Rb2IF5 (P-1); DFT-r2SCAN; electron effective mass m* 5.60 m₀
tetragonal CuGaHg2Te4 (I-4); DFT-HSE06; electron effective mass m* 0.04 m₀
half-Heusler AsCdNa; DFT-HSE06 (remark: doubtful: the gap is so narrow that the bands may be inverted); electron effective mass m* 0.02 m₀
orthorhombic O4Sr2V (Pna21); r2SCAN+U; electron effective mass m* 12.00 m₀
orthorhombic CF3Na2O3Y (Pbca); DFT-r2SCAN; electron effective mass m* 0.75 m₀
tetragonal AsBaNa (P4/nmm); vdW-DF3-opt2; electron effective mass m* 0.29 m₀
TlNdSe2 (R-3m); r2SCAN+rVV10; electron effective mass m* 0.71 m₀
tetragonal KLaO6Sn2 (P4/mmm); DFT-PBEsol; electron effective mass m* 0.21 m₀
monoclinic ordered Mg0.5Zn0.25Cd0.25S0.25Se0.75 (Cm), superlattice with a 2 + 2 repeat; DFT-PBEsol; electron effective mass m* 0.14 m₀
C3H9ClSi (P21/m), at 0.5 GPa; rVV10; electron effective mass m* 0.53 m₀
LaBO3 (Pnma); DFT-r2SCAN; electron effective mass m* 13.00 m₀
Cs2Pr2ThTe6 (C2/m); r2SCAN+rVV10; electron effective mass m* 0.66 m₀
monoclinic BClGd4O7 (P21/c); DFT-r2SCAN; electron effective mass m* 15.00 m₀
monoclinic Ge2NiO6Zn (P21/c); r2SCAN+U; electron effective mass m* 0.33 m₀
monoclinic Ba2PuS6U (P21/c); r2SCAN+rVV10; electron effective mass m* 2.60 m₀
monoclinic Mg2Rb2S3 (C2/m); r2SCAN+rVV10; electron effective mass m* 0.34 m₀
vacancy-ordered double perovskite Cs2I6Pt; DFT-r2SCAN; electron effective mass m* 0.41 m₀
hexagonal As3Ba5H (P63/mcm); r2SCAN+rVV10; electron effective mass m* 0.60 m₀
orthorhombic AsF2S2Sb (Pmn21); rVV10; electron effective mass m* 0.46 m₀
monoclinic Gd2MgO6Ti (P21/c); DFT-r2SCAN; electron effective mass m* 4.80 m₀
C2H6Cl5SeTa (Cmc21), -2% biaxial strain in the (001) plane; r2SCAN+D3(BJ) (remark: doubtful); electron effective mass m* 4.54 m₀
orthorhombic RuSe2 (Pnnm); DFT-r2SCAN; electron effective mass m* 0.60 m₀
monoclinic Br2Cl2In2Sn (C2/m); r2SCAN+rVV10; electron effective mass m* 0.55 m₀
monoclinic HgNa2S3SiTe (Cm); DFT-r2SCAN; electron effective mass m* 0.23 m₀